Simulation summary

When NH2Se3Br2 (#2) is calculated with r²SCAN+D4, the unit cell volume is 370.4 Å³ and the number of formula units Z is 2.
We ran LDA on calcium monotelluride (#194) and found that its unit cell volume (Z = 2) is 121.5 Å³.